Simulation summary

FeCr(BO3)2 (R-3), transition: Curie by r²SCAN+U fit to orders, Monte Carlo -> Curie point from a fit to magnetic orderings 169 K